Within HSE12s, monoclinic Ag16RuCo (C2/m) (remark: another spin order may be lower) is found to have a magnetic moment of 3.97 μB/formula unit.
Within r2SCAN, hexagonal RhLa (P63/mmc) is found to have a magnetic moment of 0.00 μB/formula unit.